Calculated properties

InP0.4375Sb0.5625/In0.125Al0.875Sb on In0.6875Al0.3125Sb(001) was studied in HSE06+SOC, where its electron barrier from the first layer into the second equals 0.893 eV, its hole barrier from the first layer into the second equals 0.053 eV, its calculated first layer's gap equals 0.137 eV and its calculated second layer's gap equals 1.082 eV. Within HSE06+SOC, the interface of In0.6875Al0.3125As0.875Sb0.125 with Al0.0625In0.9375As (substrate: Al0.0625In0.9375As(001)) is found to have an electron barrier from the first layer into the second of -0.293 eV, a hole barrier from the first layer into the second of 0.0573 eV, a calculated first layer's gap of 0.668 eV and a calculated second layer's gap of 0.433 eV. the interface of GaAs with Ga₀.₈₇₅Al₀.₁₂₅As (substrate: GaAs(001)) was studied in HSE06+SOC, where its electron barrier from the first layer into the second equals 0.061 eV, its hole barrier from the first layer into the second equals 0.073 eV, its calculated first layer's gap equals 1.304 eV and its calculated second layer's gap equals 1.439 eV. Al0.6875Ga0.3125As0.5P0.5/Al0.0625Ga0.9375As0.25P0.75 on GaP(110) was studied in HSE06+SOC, where its electron barrier from the first layer into the second equals 0.395 eV, its hole barrier from the first layer into the second equals -0.160 eV, its calculated first layer's gap equals 1.71 eV and its calculated second layer's gap equals 1.95 eV.